Crystal	Symmetry	Method	Nitrogen 2p occupation number per atom	N 2p-band center vs. VBM (occupied states) [eV]
C₁₁H₁₃NO₄	P1̄	r2SCAN+rVV10	3.8	-5.86